Calculated properties

r2SCAN gives Y3Pt2AgIn3 (space group P-62m) a shear modulus G of 45.6 GPa, an E of 118 GPa, a transverse contraction ratio of 0.30, a crystal density of 9.30 g/cm³, a bulk modulus of elasticity of 97.9 GPa and a Ranganathan–Ostoja-Starzewski anisotropy index of 0.70.